Calculated properties

Q: What does DFT (r2SCAN) give for monoclinic KLa2NbO6 (P2_1/c, monoclinic)?
A: The unit cell volume (Z = 2) is 309.6 Å³.

Q: What does WC give for pyrite-type SiN2?
A: The unit cell volume (Z = 4) is 88.29 Å³.

Task: estimate the DFT (LDA) result for tetragonal W2CoRu5 (I4/mmm, tetragonal).
Answer: unit cell volume (Z = 2) 212.1 Å³ and volume per atom 13.26 Å³

Q: What does DFT (PBEsol) give for monoclinic Ag2ZnSiS2TeSe (Cm, monoclinic)?
A: The unit cell volume (Z = 2) is 367.3 Å³.

Q: What does DFT (LDA) give for Ti3InN (Pm-3m)?
A: The unit cell volume (Z = 1) is 70.11 Å³.

Q: What does DFT (PBEsol) give for monoclinic AuZn2 (C2/m, monoclinic)?
A: The unit cell volume (Z = 4) is 180.0 Å³ and the volume per atom is 15.00 Å³.

Task: estimate the DFT (PBE) result for zinc blende KCl.
Answer: unit cell volume 353.5 Å³, number of atoms in the cell 8 and volume per atom 44.18 Å³

Task: estimate the EAM (force field) result for tetragonal Ag3Cu (P4/nmm, tetragonal).
Answer: unit cell volume 125.9 Å³ and number of atoms in the cell 8